KNa2NiGe3 (Cmcm) by r2SCAN+rVV10 -> unit cell volume (28 atoms) 665.0 Å³
ZrMoSi (No. 189) by PET-OMat-S (machine-learned potential) -> volume of the unit cell (9 atoms) 152.1 Å³
FeCo2 (No. 12) by r²SCAN -> unit-cell volume (Z = 4) 135.1 Å³
Sc6Fe2Al (No. 71) by r²SCAN -> unit-cell volume (Z = 4) 733.7 Å³, volume per atom 20.38 Å³
Mn2RuGa3 (P4/mmm) by r²SCAN -> volume of the unit cell 85.17 Å³, number of atoms in the cell 6
IrRuPtNiSi4 (No. 46) by GGA-PBEsol -> cell volume (32 atoms) 416.4 Å³
Sc2RuCo (P4/mmm) by BEEF-vdW -> cell volume 63.89 Å³, number of atoms in the cell 4
BiTa2Se4 (R-3m) by r2SCAN+D4 -> unit cell volume (hexagonal axes) 485.5 Å³, number of atoms in the cell 21, volume per atom 23.12 Å³
B4As3S4 (No. 147) by r2SCAN+rVV10 -> unit-cell volume 395.1 Å³, number of atoms in the cell 22, volume per atom 17.96 Å³
Ti7WSnO (No. 20) by r²SCAN -> cell volume 634.0 Å³, number of atoms in the cell 40
SrGeV2O8 (No. 12) by GGA-PBEsol -> unit cell volume 330.4 Å³, number of formula units Z 2
TiNb2C2 (No. 71) by MACE-MPA-0 (machine-learned potential) -> volume of the conventional unit cell (10 atoms) 128.1 Å³
CuIn3P2S2 (No. 115) by SevenNet-l3i5 (machine-learned potential) -> cell volume V 192.2 Å³, number of atoms in the cell 8, volume per atom 24.02 Å³
ScPdCu3Ni (No. 160) by PET-OMat-S (machine-learned potential) -> unit cell volume (hexagonal axes) 243.4 Å³, number of atoms in the cell 18
Ti3VSi4 (Pmmm) by GGA-PBE -> unit cell volume 114.4 Å³, number of atoms in the cell 8, volume per atom 14.30 Å³
Ba2SrYS4 (No. 10) by r2SCAN+rVV10 -> volume of the conventional unit cell 220.0 Å³, number of atoms in the cell 8
tin(IV) sulfide (SnS2) (No. 4) by SevenNet-0 (machine-learned potential) -> volume of the unit cell 371.8 Å³, number of formula units Z 4, volume per atom 30.98 Å³
wurtzite-derived cadmium tin nitride by HSE -> unit cell volume (Z = 4) 247.8 Å³
CaPrNiAlO6 (R3) by r²SCAN -> unit-cell volume (hexagonal axes) 311.4 Å³, number of formula units Z 3
LiInP (P-3m1) by r²SCAN -> cell volume (Z = 2) 125.6 Å³
Tl2Re3S6 (No. 15) by r2SCAN+rVV10 -> cell volume (88 atoms) 1892 Å³
Mg2V4O9 (No. 2) by r2SCAN+U -> volume of the unit cell (30 atoms) 298.8 Å³
Cu2AuAl (No. 123) by SOGGA -> cell volume V 53.53 Å³, number of atoms in the cell 4
Cu2CdSiSeS3 (No. 8) by HSE -> cell volume 323.4 Å³, number of atoms in the cell 16
VW (No. 221) by DFT-LDA -> unit cell volume (Z = 1) 27.65 Å³
BiCoTeO6 (No. 163) by r2SCAN+U -> unit-cell volume (18 atoms) 223.4 Å³
TaIrGe (F-43m) by PET-OMAD-S (machine-learned potential) -> unit cell volume (12 atoms) 212.8 Å³, volume per atom 17.73 Å³
ScSbF6 (No. 4) by r2SCAN+rVV10 -> unit-cell volume (Z = 2) 241.0 Å³
Cs2BrCl (R-3m) by r²SCAN -> cell volume (hexagonal axes) 550.4 Å³, number of formula units Z 3
Mg6Cr5VO24 (No. 11) by r2SCAN+U -> volume of the unit cell 877.0 Å³, number of atoms in the cell 72
MoGeSi (No. 65) by PET-OMat-S (machine-learned potential) -> unit cell volume (12 atoms) 173.3 Å³
TiCu3Ni2 (No. 160) by DFT-LDA -> unit cell volume (hexagonal axes) 207.3 Å³, number of formula units Z 3, volume per atom 11.52 Å³